Simulation summary

Formula, Space group, Functional, Remark, Result
TiAgF6, P-1, GGA-PBEsol, -, unit cell volume (Z = 1) 116.4 Å³
B1 LiCl, -, r²SCAN, -, volume of the conventional unit cell 133.4 Å³; number of atoms in the cell 8
IrRu, I41/amd, PET-OMat-S (machine-learned potential), -, unit cell volume (8 atoms) 113.0 Å³; volume per atom 14.13 Å³
V2MoO8, Cmm2, HSE06, doubtful: it relaxed to a cell whose proportions differ from the given one's by over 8%, unit-cell volume (22 atoms) 312.6 Å³; volume per atom 14.21 Å³
YIr3Al2, P6/mmm, r²SCAN, -, cell volume (6 atoms) 101.1 Å³
CrMoO6, P4/n, PET-MAD-S 1.6 (machine-learned potential), -, unit cell volume (16 atoms) 212.7 Å³; volume per atom 13.29 Å³
HfCoGe2, P4/nmm, GGA-PBEsol, -, conventional cell volume 122.5 Å³; number of atoms in the cell 8; volume per atom 15.32 Å³
VSnSe4, P2/m, rVV10, -, conventional cell volume (6 atoms) 145.0 Å³